{"formula": "InCu4Mg", "sg": "F-43m, cubic", "xc": "r2SCAN", "lowest optical phonon frequency at Γ (imaginary shown as negative) [1/cm]": 100.4, "αV/3 (300 K) [×10⁻⁶ K⁻¹]": 16.48, "mode-averaged Grüneisen parameter at T = 300 K": 2.013, "molar heat capacity at constant pressure and 300 K [J/(mol K)]": 147.96, "entropy at 298.15 K [J/(mol K)]": 209.46}
{"formula": "Mg3NF3", "sg": "Pm-3m, cubic", "xc": "r2SCAN", "lowest optical phonon frequency at Γ (imaginary shown as negative) [1/cm]": 199.3, "αV/3 (300 K) [×10⁻⁶ K⁻¹]": 12.15, "mode-averaged Grüneisen parameter at T = 300 K": 1.442, "molar heat capacity at constant pressure and 300 K [J/(mol K)]": 140.28, "entropy at 298.15 K [J/(mol K)]": 124.74}
{"formula": "In4P2AsSb", "sg": "P-4m2, tetragonal", "xc": "PBEsol", "lowest optical phonon frequency at Γ (imaginary shown as negative) [1/cm]": 38.48, "αV/3 (300 K) [×10⁻⁶ K⁻¹]": 4.974, "mode-averaged Grüneisen parameter at T = 300 K": 0.612, "molar heat capacity at constant pressure and 300 K [J/(mol K)]": 187.60, "entropy at 298.15 K [J/(mol K)]": 297.60}
{"formula": "BaS3", "sg": "Cmcm", "xc": "PBEsol", "lowest optical phonon frequency at Γ (imaginary shown as negative) [1/cm]": 59.63, "αV/3 (300 K) [×10⁻⁶ K⁻¹]": 22.61, "mode-averaged Grüneisen parameter at T = 300 K": 1.184, "molar heat capacity at constant pressure and 300 K [J/(mol K)]": 93.28, "entropy at 298.15 K [J/(mol K)]": 142.12}